We ran DFT-r2SCAN on LaFeN2 (P3121) and found that its vibrational entropy at 50 K is 6.8 J/(mol K), its vibrational entropy at 100 K is 24.4 J/(mol K), its vibrational entropy at 200 K is 60.4 J/(mol K), its vibrational entropy at 298 K is 90.0 J/(mol K), its vibrational entropy at 600 K is 151.6 J/(mol K) and its vibrational entropy at 1000 K is 200.8 J/(mol K).